Calculated properties

r²SCAN + SOC predicts that valence-band holes in monoclinic H<sub>5</sub>O<sub>8</sub>P<sub>2</sub>Tl (space group C2/c) (remark: The holes are so heavy that they may hop rather than move in bands, which the calculation assumes) has a thermopower at room temperature for a doping level of 1e+18 cm⁻³ of 694 uV/K, a thermopower at room temperature for a doping level of 1e+19 cm⁻³ of 496 uV/K, a thermopower at room temperature for a doping level of 1e+20 cm⁻³ of 302 uV/K and a thermopower at room temperature for a doping level of 1e+21 cm⁻³ of 137 uV/K.